DFT results

formula  symmetry  theory  ΔEf [eV per atom]
LaNiPdSnSb  P4/nmm, No. 129  r2SCAN  -0.83